We ran hybrid DFT (HSE06) on a Mo substitutional on Y in a-Y$_2$O$_3$ (site average) (remark: this method missed its lab check; a learned potential made the glass; often inside a band) and found that its 0 → -1 charge transition level above the valence band top, atoms fixed in the relaxed structure of charge state 0 is 5.40 eV and its vertical (Franck–Condon) 0 → -1 transition level below the CBM is -0.23 eV.